Calculations on face-centered cubic gold with r2SCAN yield a unit cell volume (4 atoms) of 70.25 Å³.
With PET-OMat-S (machine-learned potential), we obtain for MgZnSe2 (Pna21) a unit cell volume of 404.6 Å³ and a number of atoms in the cell of 16.